tetragonal Pd₂YP₂ (P4/nmm, no. 129) by r²SCAN -> reflectance (450 nm) 47 %, reflectance (550 nm) 47 %, reflectance (633 nm) 45 %, reflectance (650 nm) 47 %
monoclinic Bi₂In₆Mg (C2/c, no. 15) by r²SCAN+rVV10 -> energy of formation 0.00 eV/atom
Bi2AsS2 (C2/m), O on S's site, site 4i at 0.33 0 0.42, in the growth that favours it most by r²SCAN+rVV10 with HSE06 band edges -> formation energy with Fermi level in mid gap 0.62 eV
monoclinic SnAg₂Au₂ (C2/c, no. 15) by HSEsol -> density of states within about 0.2 eV of the Fermi level 0.246 states/eV per atom
TiPt5Hg2 (P4/mmm) by r²SCAN -> logarithmic mean energy of the phonons that couple in r2SCAN 7.9 meV, product of λ and the phonons' mean square energy 24 meV²
Sc8Ni2Rh (C2/m) by r²SCAN -> shear modulus 31.1 GPa, Young's modulus 83.0 GPa, Poisson ratio 0.33, density 4.44 g/cm³, hydrostatic bulk modulus 82.9 GPa, universal anisotropy index 0.24
monoclinic AlSO₄F (C2/c, no. 15) by r²SCAN -> elastic constant (C46) -8.2 GPa
tetragonal Rh₂FeNp (P4/mmm, no. 123) by r²SCAN -> net moment 0.10 μB/atom
monoclinic Th(C₂O₄)₂·2H₂O (C2/c, no. 15) by r²SCAN+rVV10 -> field gradient Vzz (Th) 15.7 ×10²¹ V/m², field gradient's asymmetry (Th) 0.28, quadrupole coupling size (Th) 1179 MHz, highest NQR line (Th) 348 MHz
Zn2InF8 (P-1) by r²SCAN+rVV10 shifted to the HSE06 gap -> theoretical onset above band gap 0.01 eV, onset of direct absorption at 10 per μm 0.76 eV, direct absorption at 589 nm 17 per μm, efficiency of an ideal solar cell 0.5 μm thick by direct absorption 23.8 %
LaCuTe2 (Pnma) by r²SCAN+rVV10 -> volume 31.3 Å³/atom
orthorhombic UAuTlS₃ (Cmcm, no. 63) by r²SCAN+rVV10 -> mean Bader charge (Tl) 0.65 e, mean Bader charge (Au) 0.01 e, mean Bader charge (U) 2.11 e, mean Bader charge (S) -0.92 e
orthorhombic CuPd₂Ca₃ (Pnma, no. 62) by r²SCAN -> theoretical band gap 0.00 eV
I-4 ZnGa2Se4(100) on P63mc InN(10-10) by r²SCAN+rVV10 -> work of separation 0.605 J/m², shortest distance across 1.89 Å, interface dipole 0.703 eV
orthorhombic PdMgRbF₆ (Imma, no. 74) by r²SCAN -> volume 15.7 Å³/atom
monoclinic SnAl₂InS₆ (C2/c, no. 15) by r²SCAN (remark: has imaginary modes) -> most imaginary phonon frequency -106 cm-1